Simulation summary

compound; space group; method; result; experimental value
RbNa3Ag2As2; Pm; HSE; "computed min. direct gap 1.57 eV; computed band gap in the presence of spin-orbit coupling 0.98 eV"; -
Lu2Ti4O11; C2/c; GW (G0W0@r²SCAN); "computed min. direct gap 5.08 eV; quasiparticle residue at the top of the valence band 0.74; quasiparticle residue at the bottom of the conduction band 0.74; computed band gap in the presence of spin-orbit coupling 5.05 eV; computed lowest direct energy gap with spin–orbit effects 5.05 eV"; -
AlSnF5; P2_1/c; r²SCAN; computed min. direct gap 5.04 eV; -
wurtzite CdSe; P6_3mc; HSEsol; computed min. direct gap 1.48 eV; band gap = 1.7 eV (300 K)
Ge11Si5O32; Cmmm; HSE; computed min. direct gap 3.81 eV; -
LiCoPdF6; P4_2nm; HSE; computed min. direct gap 1.65 eV; -
CrTa2O8; Pnma; HSE; computed min. direct gap 2.77 eV; -
Cs5SnBi2P; P21/c; HSE; "computed min. direct gap 0.84 eV; computed band gap in the presence of spin-orbit coupling 0.41 eV"; -
Sr2ZnPoO6; C2/m; HSE; "computed min. direct gap 1.62 eV; computed band gap in the presence of spin-orbit coupling 1.64 eV; computed lowest direct energy gap with spin–orbit effects 1.64 eV"; -
CaAcPuO6; P-31c; r²SCAN; "computed min. direct gap 2.08 eV; computed band gap in the presence of spin-orbit coupling 1.60 eV"; -
kesterite-type Cu2ZnSiSe4; -; r²SCAN; computed min. direct gap 1.12 eV; Cu2ZnSiSe4 (wurtz-stannite, Pmn21): smallest direct gap = 2.35 eV (300 K)
Li2MnIrO6; C2; r²SCAN+U; "computed min. direct gap 0.82 eV; computed band gap in the presence of spin-orbit coupling 0.56 eV"; -